r2SCAN, of the electrons alone, at long wavelengths predicts that BiAuO2 (bismuth gold oxide) [Cmcm, no. 63] has a birefringence of 0.607 and a refractive index of 2.593. r2SCANh, of the electrons alone, at long wavelengths gives Ba5Nb2O10 [Cmc21] a birefringence of 0.056 and a refractive index of 1.974. r2SCANh, of the electrons alone, at long wavelengths predicts that SnWO4 (tin tungsten oxide) [Ama2, no. 40] has a birefringence of 0.449 and a refractive index of 2.467. r2SCAN, of the electrons alone, at long wavelengths predicts that Mg3ZnO4 (magnesium zinc oxide) [Pm-3m, no. 221] has a birefringence of 0.000 and a refractive index of 1.853. r2SCAN, of the electrons alone, at long wavelengths predicts that Ba6Hf5TiO18 (barium hafnium titanium oxide) [Cmmm, no. 65] has a birefringence of 0.001 and a refractive index of 2.135. HSE06, of the electrons alone, at long wavelengths predicts that BaSrY4O8 (barium strontium yttrium oxide) [Pmc21, no. 26] has a birefringence of 0.034 and a refractive index of 1.934. r2SCAN, of the electrons alone, at long wavelengths gives CuAl4O8H3 [R-3m, no. 166] a birefringence of 0.074 and a refractive index of 1.887. r2SCAN, of the electrons alone, at long wavelengths predicts that defect chalcopyrite ZnIn2Se4 has a birefringence of 0.009 and a refractive index of 2.621. r2SCAN, of the electrons alone, at long wavelengths predicts that LiCaCuGeS4 [Pc, no. 7] has a birefringence of 0.045 and a refractive index of 2.316. r2SCAN+U, of the electrons alone, at long wavelengths predicts that ZrWO5 (zirconium tungsten oxide) [P4/n, no. 85] has a birefringence of 0.220 and a refractive index of 2.136. HSE06, of the electrons alone, at long wavelengths gives Sr2Ti3O8 (strontium titanium oxide) [Cmmm, no. 65] a birefringence of 0.173 and a refractive index of 2.296. r2SCANh, of the electrons alone, at long wavelengths gives BeCdSi2P4 [I-4, no. 82] a birefringence of 0.025 and a refractive index of 2.977. r2SCANh, of the electrons alone, at long wavelengths predicts that Li2Si(CN2)3 [R-3c, no. 167] has a birefringence of 0.532 and a refractive index of 1.885. HSE06, on the structure from r2SCAN+U, of the electrons alone, at long wavelengths predicts that Fe9Ti7O24 (iron titanium oxide) [P1, no. 1] has a birefringence of 0.250 and a refractive index of 2.402.